Task: estimate the r2SCAN+rVV10 result for intermetallic CaMg3In2 (#12).
Answer: magnetization M 0.0 μB/atom

Q: What does r²SCAN give for UAl2 (Fd-3m)?
A: The magnetization M is 0.0 μB/atom.

Q: What does r²SCAN give for Ra2EuWO6 (radium europium tungsten oxide) (#225)?
A: The magnetization M is 0.7 μB/atom.

Q: What does vdW-DF-cx give for GaSe (gallium monoselenide) (#164)?
A: The magnetization M is 0.0 μB/atom.

Q: What does r2SCAN+U+rVV10 give for Ni5CoBr12 (nickel cobalt bromide) (#12)?
A: The magnetization M is 0.1 μB/atom.

Q: What does r2SCAN+U give for HLiO10P3V (#13)?
A: The magnetization M is 0.1 μB/atom.

Task: estimate the r²SCAN result for Y2Co2Sn (C2/c).
Answer: magnetization M 0.0 μB/atom

Q: What does HSE12s give for a (100) slab of LaTiGe (lanthanum titanium germanide) (#129) (10.3 Å thick)?
A: The magnetization M is 0.3 μB/atom.

Task: estimate the r2SCAN+U result for Sr4CrRe2O12 (strontium chromium rhenium oxide) (#166).
Answer: magnetization M 0.1 μB/atom

Task: estimate the r²SCAN result for Sr2GdTaO6 (P21/c).
Answer: magnetization M 0.7 μB/atom

Q: What does r2SCAN+U give for Rb2PuO3 (rubidium plutonium oxide) (#12)?
A: The magnetization M is 0.7 μB/atom.

Task: estimate the r²SCAN result for intermetallic CrPd9Cu2 (#123).
Answer: magnetization M 0.0 μB/atom

Q: What does HSE06+D3 give for rock-salt uranium(II) oxide?
A: The magnetization M is 1.1 μB/atom.

Q: What does HSE give for Sc4TiCd5 (P4/mmm) (+1% biaxial strain in the (110) plane)?
A: The magnetization M is 0.1 μB/atom.

Q: What does r²SCAN give for Mg2O (magnesium oxide) (#11)?
A: The magnetization M is 0.0 μB/atom.

Q: What does r²SCAN give for Ba2RuN3 (Cmce)?
A: The magnetization M is 0.1 μB/atom.